{"compound": "tetragonal BaMg₂Sn₂", "space_group": "#129", "method": "r2SCAN meta-GGA", "volume [Å³ per atom]": 29.2}
{"compound": "tetragonal AgMg₂GaTe₄", "space_group": "#121", "system": "n-type carriers", "method": "r2SCAN with spin–orbit coupling", "highest power factor over relaxation time (300 K) [×10¹⁰ W/(m K² s)]": 6.3, "highest power factor over relaxation time (600 K) [×10¹⁰ W/(m K² s)]": 18, "highest power factor over relaxation time (900 K) [×10¹⁰ W/(m K² s)]": 29}
{"compound": "amorphous Hf67Zr20Si13 oxide", "method": "r2SCAN with HSE06's shift", "remark": "a learned potential made the glass", "calculated Tauc gap [eV]": 5.405, "refractive index at 633 nm": 2.043}
{"compound": "rhombohedral CsRb₂Au₃P₂", "space_group": "#166", "method": "r2SCAN+rVV10", "electrons per atom (filled shells, P 3p)": 4.3, "band centre from the valence band top (filled shells, P 3p) [eV]": -2.12}